First-principles data

According to r²SCAN, Ba4Ti11O26 (barium titanium oxide) (space group P1) has a m_h at 3° to [100] of 3.9 mₑ and a m_h* (3° from b*) of 25 mₑ.

At the r2SCAN+rVV10 level, PmCl2F (space group R3m) shows a m_h (∥ ab) of 3.1 mₑ and a hole mass parallel to the c-axis of 0.61 mₑ.